Y4Ni2C5 (Pmm2) / DFT-r2SCAN / energy above the hull (EAH): 0.0 meV per atom / cohesive energy E_c: 6.28 eV/atom / DOS at the Fermi level: 0.24 per eV per atom / bare electronic specific heat coefficient γ: 6.2 mJ/(mol K²) / ρ_calc: 5.67 g/cm3
Fe2ZrAl (Pmma) / DFT-r2SCAN / energy above the hull (EAH): 72 meV per atom / cohesive energy E_c: 4.90 eV/atom / DOS at the Fermi level: 0.59 per eV per atom / bare electronic specific heat coefficient γ: 5.56 mJ/(mol K²) / ρ_calc: 6.18 g/cm3
Pd5AuBi (P4/mmm) / DFT-r2SCAN / energy above the hull (EAH): 57 meV per atom / cohesive energy E_c: 3.88 eV/atom / DOS at the Fermi level: 0.56 per eV per atom / bare electronic specific heat coefficient γ: 9.24 mJ/(mol K²) / ρ_calc: 12.61 g/cm3 / E_form (SOC): -0.115 eV/atom
MnAu8Ga2 (C2/m) / DFT-r2SCAN / energy above the hull (EAH): 44 meV per atom / cohesive energy E_c: 3.43 eV/atom / DOS at the Fermi level: 0.26 per eV per atom / bare electronic specific heat coefficient γ: 6.7 mJ/(mol K²) / ρ_calc: 15.57 g/cm3 / E_form (SOC): -0.138 eV/atom
Ca2Pt3AuAl4 (P-4m2) / DFT-r2SCAN / energy above the hull (EAH): 41 meV per atom / cohesive energy E_c: 4.89 eV/atom / DOS at the Fermi level: 0.48 per eV per atom / bare electronic specific heat coefficient γ: 11.4 mJ/(mol K²) / ρ_calc: 8.44 g/cm3 / E_form (SOC): -0.980 eV/atom
Mg3Pt3In (R-3m) / DFT-r2SCAN / energy above the hull (EAH): 87 meV per atom / cohesive energy E_c: 4.24 eV/atom / DOS at the Fermi level: 0.41 per eV per atom / bare electronic specific heat coefficient γ: 6.79 mJ/(mol K²) / ρ_calc: 10.14 g/cm3 / E_form (SOC): -0.694 eV/atom
CaLaTe2 (P63/mmc) / r²SCAN+rVV10 / energy above the hull (EAH): 44 meV per atom / cohesive energy E_c: 4.70 eV/atom / DOS at the Fermi level: 0.12 per eV per atom / bare electronic specific heat coefficient γ: 1.12 mJ/(mol K²) / ρ_calc: 5.48 g/cm3 / E_form (SOC): -1.833 eV/atom
KMo3Te3 (P63/m) / r²SCAN+rVV10 / energy above the hull (EAH): 0.0 meV per atom / cohesive energy E_c: 4.35 eV/atom / DOS at the Fermi level: 0.12 per eV per atom / bare electronic specific heat coefficient γ: 2.03 mJ/(mol K²) / ρ_calc: 6.39 g/cm3 / E_form (SOC): -0.566 eV/atom
Ba2Pt2Au (Immm) / DFT-r2SCAN / energy above the hull (EAH): 49 meV per atom / cohesive energy E_c: 4.60 eV/atom / DOS at the Fermi level: 0.33 per eV per atom / bare electronic specific heat coefficient γ: 3.85 mJ/(mol K²) / ρ_calc: 10.94 g/cm3 / E_form (SOC): -0.791 eV/atom
La2Mg4RhPt (Amm2) / DFT-r2SCAN / energy above the hull (EAH): 0.0 meV per atom / cohesive energy E_c: 3.84 eV/atom / DOS at the Fermi level: 0.58 per eV per atom / bare electronic specific heat coefficient γ: 10.96 mJ/(mol K²) / ρ_calc: 6.01 g/cm3 / E_form (SOC): -0.608 eV/atom
Pt2PdIn (P4/mmm) / DFT-r2SCAN / energy above the hull (EAH): 5 meV per atom / cohesive energy E_c: 4.92 eV/atom / DOS at the Fermi level: 0.84 per eV per atom / bare electronic specific heat coefficient γ: 7.96 mJ/(mol K²) / ρ_calc: 15.75 g/cm3 / E_form (SOC): -0.430 eV/atom
ZnGa3 (P4/mmm) / DFT-r2SCAN / energy above the hull (EAH): 122 meV per atom / cohesive energy E_c: 2.38 eV/atom / DOS at the Fermi level: 0.33 per eV per atom / bare electronic specific heat coefficient γ: 3.08 mJ/(mol K²) / ρ_calc: 6.76 g/cm3
CeDyHo2N4 (P2/m) / DFT-r2SCAN / energy above the hull (EAH): 17 meV per atom / DOS at the Fermi level: 0.42 per eV per atom / bare electronic specific heat coefficient γ: 8.00 mJ/(mol K²) / ρ_calc: 9.64 g/cm3 / total magnetic moment without the 4f contributions of Dy and Ho: 0.00 μB per formula unit
LaBi2Cu2O4Se2 (I4/mmm) / r²SCAN+rVV10 / energy above the hull (EAH): 0.0 meV per atom / cohesive energy E_c: 4.66 eV/atom / DOS at the Fermi level: 0.21 per eV per atom / bare electronic specific heat coefficient γ: 5.5 mJ/(mol K²) / ρ_calc: 7.86 g/cm3 / E_form (SOC): -1.456 eV/atom
Ca2PdSi3 (P6/mmm) / DFT-r2SCAN / energy above the hull (EAH): 0.0 meV per atom / cohesive energy E_c: 4.44 eV/atom / DOS at the Fermi level: 0.23 per eV per atom / bare electronic specific heat coefficient γ: 3.24 mJ/(mol K²) / ρ_calc: 3.64 g/cm3
Ba3Au4Al2 (C2/m) / DFT-r2SCAN / energy above the hull (EAH): 37 meV per atom / cohesive energy E_c: 3.70 eV/atom / DOS at the Fermi level: 0.47 per eV per atom / bare electronic specific heat coefficient γ: 10.08 mJ/(mol K²) / ρ_calc: 8.26 g/cm3 / E_form (SOC): -0.715 eV/atom